| formula | space group | case | experiment | theory | remark | work function Φ [eV] |
|---|---|---|---|---|---|---|
| PtPdSi | F-43m | (110) surface, 10.1 Å film | - | DFT (PBE) | - | 5.03 |
| (110) NbRuCoAl surface | P4mm | 6.5 Å slab | - | DFT (PBEsol) | - | 4.64 |
| SiO2 | - | (100)-oriented film, about 8 Å thick, with selenium in place of the outermost oxygen | - | PBE+D3(BJ) | - | 3.62 |
| BaGa2Si2 | I4/mmm | (001) surface | - | r2SCAN meta-GGA | - | 1.58 |
| Pd2InSb | - | (100)-oriented film, thickness ≈ 8 Å, indices referred to the ordered cell, Al substituted for the outermost In | - | r2SCAN meta-GGA | - | 4.65 |
| MoC | P63/mmc | (10-10) surface, 10.0 Å film | MoC (phase not stated): work function = 3.8 eV | DFT (PBEsol) | - | 4.56 |
| (10-10) YAl2N3 surface | P-3m1 | 10.8 Å slab | - | BLYP | - | 3.40 |
| (110) PtAgCuZn surface | Pmm2 | 11.2 Å slab | - | DFT (PBEsol) | doubtful: the k-mesh, or the interpolation on it, may be too coarse | 4.98 |
| Sn | - | (001)-oriented film, about 9 Å thick, with silicon in place of the outermost tin | - | DFT (PBEsol) | doubtful | 4.11 |
| (010) ordered W0.6Mo0.4 surface | Fmmm | 4.5 Å slab | - | optB88-vdW | - | 4.69 |
| (110) TaP surface | I41md | 5.9 Å slab | - | r2SCAN meta-GGA | - | 3.85 |
| CsCl-type MgPd | Pm-3m | (211) surface | - | r2SCAN meta-GGA | - | 3.90 |
| (112) Sr2Pt2In surface | Immm | - | - | DFT (PBE) | - | 3.04 |
| (001) Pa9Sc surface | P4/nmm | - | - | r2SCAN meta-GGA | - | 3.14 |
| Fe3Ni2 | - | (0001)-oriented film, approximately 8 Å thick, {111} in cubic notation, with ruthenium replacing the outermost iron | - | DFT (PBE) | - | 3.98 |
| (100) YAlSi surface | Cmcm | 8.0 Å slab | - | AM05 | - | 3.21 |
| (11-20) TaMoCN surface | P3m1 | 8.8 Å slab | - | r2SCAN+SOC | - | 3.90 |
| RaBaPt2P2 | P21 | (10-1) surface | - | r2SCAN meta-GGA | - | 1.81 |
| (100) Zr2Ga3 surface | Fdd2 | - | - | r2SCAN meta-GGA | - | 3.87 |
| (100) MgCu2-type ThRu2 surface | - | - | - | DFT (PBE) | - | 3.53 |
| Sb | - | (0001)-oriented film, about 15 Å thick, with bismuth in place of the outermost antimony | - | DFT-LDA | - | 4.01 |
| (10-10) Hf2ZrC3 surface | P-3m1 | 8.6 Å slab | - | optB88-vdW | - | 4.18 |
| HfCr2 | P63/mmc | (10-10) surface, 4.3 Å film | - | DFT (PBEsol) | - | 3.64 |
| LaAlGe | I41md | (110) surface | - | r2SCAN meta-GGA | - | 3.51 |